Within r²SCAN+rVV10, VBSe (space group R-3m) is found to have a cell volume V (hexagonal axes) of 238.9 Å³ and a number of atoms in the cell of 18.
Within LDA, Cu3SbTe2S2 (space group Cmm2, no. 35) is found to have a cell volume V of 356.4 Å³ and a number of atoms in the cell of 16.
potassium calcium antimonide (KCaSb) (space group P63/mmc, no. 194) was studied in PET-OMAD-S (machine-learned potential), where its cell volume V equals 184.2 Å³ and its number of formula units Z equals 2.
Within r²SCAN+rVV10, GeBr4 (tetrabromogermane) (space group P21/c, no. 14) is found to have a cell volume V (20 atoms) of 668.2 Å³ and a volume per atom of 33.41 Å³.
BAl2InSb2As2 (space group Amm2, no. 38) was studied in PET-OMAD-S (machine-learned potential), where its cell volume V (Z = 2) equals 387.4 Å³ and its volume per atom equals 24.21 Å³.
Within GGA-PBE, vanadium(IV) oxide(R) is found to have a cell volume V of 59.63 Å³, a number of formula units Z of 2 and a volume per atom of 9.939 Å³.
Ag2ScGaSe2Te2 (space group C2, no. 5) was studied in r²SCAN+D3(BJ)-ATM, where its cell volume V equals 458.7 Å³ and its number of formula units Z equals 2.
InTe (indium(II) telluride) (space group C2/m, no. 12) was studied in PBEsol+D3(BJ), where its cell volume V equals 774.4 Å³, its number of formula units Z equals 12 and its volume per atom equals 32.27 Å³.
Within r²SCAN+rVV10, ScCoGeH2 (space group P-6m2) is found to have a cell volume V of 156.2 Å³ and a number of formula units Z of 3.
Sn3SSe2 (space group C2/c) was studied in BEEF-vdW, where its cell volume V equals 665.4 Å³, its number of formula units Z equals 4 and its volume per atom equals 27.73 Å³.
Within GGA-PBEsol, MgSbTe2I (space group C2/m, no. 12) is found to have a cell volume V of 633.1 Å³, a number of atoms in the cell of 20 and a volume per atom of 31.65 Å³.
Within r²SCAN, ordered Mg0.5Zn0.5S0.5Te0.25Se0.25 (space group Pm, no. 6) is found to have a cell volume V of 193.3 Å³, a number of atoms in the cell of 8 and a volume per atom of 24.16 Å³.
intermetallic V6AlSn (space group R-3, no. 148) was studied in PET-MAD-S 1.6 (machine-learned potential), where its cell volume V (hexagonal axes, Z = 3) equals 346.7 Å³.
intermetallic VCo (space group Cmmm, no. 65) was studied in SevenNet-l3i5 (machine-learned potential) (remark: doubtful: it relaxed to a cell whose proportions differ from the given one's by over 8%), where its cell volume V equals 92.95 Å³ and its number of atoms in the cell equals 8.
Within GGA-PBEsol, Sr4PoS3 (space group Pm-3m, no. 221) is found to have a cell volume V (Z = 1) of 239.1 Å³.
lanthanum ruthenium silicide (LaRuSi2) (space group Cmcm, no. 63) was studied in GGA-PBEsol, where its cell volume V equals 298.8 Å³ and its number of formula units Z equals 4.
Within PET-OMAD-S (machine-learned potential), Tl3Bi3Te5Se (space group Cm, no. 8) is found to have a cell volume V of 797.5 Å³ and a number of formula units Z of 2.
Within r²SCAN, chromium manganese cobalt boride (CrMn2Co3B3) (space group Pmma, no. 51) is found to have a cell volume V of 166.3 Å³ and a number of formula units Z of 2.
Within PBE+D3(BJ), CdI2-type hafnium(IV) selenide is found to have a cell volume V (Z = 1) of 72.67 Å³.
Within HSEsol, Cs2PbF6 (space group Amm2) is found to have a cell volume V of 349.9 Å³ and a number of formula units Z of 2.
ordered BeSn0.5Ge0.5P2 (space group P-4m2, no. 115) was studied in r²SCAN, where its cell volume V (8 atoms) equals 149.9 Å³.
Within GGA-PBE, RbGd2SbS2 (space group P63/mmc, no. 194) is found to have a cell volume V of 356.0 Å³ and a number of atoms in the cell of 12.
CaMn2(OH)8 (space group I41/a, no. 88) was studied in r²SCAN+U+rVV10, where its cell volume V equals 612.6 Å³ and its number of atoms in the cell equals 76.
HfZrS3Se (space group Pm, no. 6) was studied in LDA, where its cell volume V equals 129.4 Å³, its number of formula units Z equals 1 and its volume per atom equals 21.57 Å³.